Computed values

According to WC, ordered Hf0.5Ti0.5C (P4/nmm) has a density of states within about 0.2 eV of the Fermi level of 0.150 states/eV per atom.
At the DFT-LDA level, NbMo2 (P-3m1) shows a density of states within about 0.2 eV of the Fermi level of 0.533 states/eV per atom, a mean Fermi velocity of 7.717 10⁵ m/s, a Drude plasma energy (mean over directions) of 8.375 eV, a Drude plasma energy (in the basal plane) of 8.332 eV, a Drude plasma energy (along c) of 8.460 eV and a resistivity times mean free path, ρλ (mean over directions) of 6.562 10⁻¹⁶ Ω m².
At the GGA-PBEsol level, GeSiCSn (P-4m2) shows a density of states within about 0.2 eV of the Fermi level of 0.218 states/eV per atom.
At the optB88-vdW level, a 2D slab of PtNiSe2 shows a density of states within about 0.2 eV of the Fermi level of 0.647 states/eV per atom.
According to r²SCAN, Ru2Ge3 (I4/mmm) has a density of states within about 0.2 eV of the Fermi level of 0.376 states/eV per atom, a spin polarisation near the Fermi level of 28.95 %, a shear modulus (Hill average) of 70.52 GPa, a Young's modulus (Hill average) of 185.9 GPa, an elastic constant C11 of 268.4 GPa and an elastic constant C12 of 147.2 GPa.
At the GGA-PBEsol level, TiTaRu2 (P4/mmm) shows a density of states within about 0.2 eV of the Fermi level of 0.773 states/eV per atom, a mean Fermi velocity of 3.465 10⁵ m/s, a shear modulus (Hill average) of 86.03 GPa, a Young's modulus (Hill average) of 231.7 GPa, an elastic constant C11 of 379.2 GPa and an elastic constant C12 of 154.0 GPa.
According to LDA (VWN), ZrNi2Si2 (I4/mmm) has a density of states within about 0.2 eV of the Fermi level of 0.583 states/eV per atom.
At the GGA-PBE level, Pd (Fm-3m) (+1.2% uniaxial strain along [001]) shows a density of states within about 0.2 eV of the Fermi level of 2.257 states/eV per atom, a mean Fermi velocity of 2.767 10⁵ m/s, a Drude plasma energy (mean over directions) of 6.945 eV, a Drude plasma energy (in the basal plane) of 6.938 eV, a Drude plasma energy (along c) of 6.959 eV and a resistivity times mean free path, ρλ (mean over directions) of 4.354 10⁻¹⁶ Ω m². When unstrained Pd (Fm-3m) is measured, the plasma energy is 6.5 eV (crystalline, Drude fit), the plasma energy is 5.67 eV (from infrared Drude fit, optical) and the plasma energy is 5.5 eV.
At the r2SCAN+rVV10 level, Y2C electride (11-20) (R-3m) (8.9 Å film) shows a density of states within about 0.2 eV of the Fermi level of 0.957 states/eV per atom.
According to MS2, Ba (Fm-3m) has a density of states within about 0.2 eV of the Fermi level of 1.644 states/eV per atom and a mean Fermi velocity of 2.269 10⁵ m/s.
According to RPBE, AuAg2In (P3m1) has a density of states within about 0.2 eV of the Fermi level of 0.268 states/eV per atom and a mean Fermi velocity of 10.55 10⁵ m/s.
At the GGA-PBEsol level, K (Im-3m) (+2% uniaxial strain along [110]) shows a density of states within about 0.2 eV of the Fermi level of 0.733 states/eV per atom, a mean Fermi velocity of 8.361 10⁵ m/s, a Drude plasma energy (mean over directions) of 4.235 eV, a resistivity times mean free path, ρλ (mean over directions) of 21.72 10⁻¹⁶ Ω m², an energy relative to the unstrained cell of -0.717 meV/atom and a uniaxial stress, positive in tension of -0.005 GPa. Experiment gives unstrained K (bcc, Im-3m) a plasma energy of 3.72 eV (optical).